Simulation summary

crystal; space group; theory; result
AgSe8Y5; I-4, no. 82; MS2; "conventional cell volume 648.6 Å³; number of formula units Z 2"
MnNiS4; P2_1/c, no. 14; r2SCAN meta-GGA; "cell volume 202.6 Å³; number of formula units Z 2"